Computed values

* baddeleyite-type HfO<sub>2</sub>, substitutional carbon on the oxygen site, on the 4e position, fractional coordinates 0.43, 0.17, 0.66: DD-RSH-CAM (3+/4+) charge transition level above the VBM 3.12 eV, (3+/4+) charge transition level below the CBM 3.75 eV, (2-/1-) charge transition level above the VBM 4.30 eV, (2-/1-) charge transition level below the CBM 2.57 eV
* Sc<sub>2</sub>O<sub>3</sub>, diffusion of interstitial lithium, bixbyite, 1+ charge state: RPA+ on HSE06's orbitals (remark: this method missed its lab check) energy barrier for migration in three dimensions 0.54 eV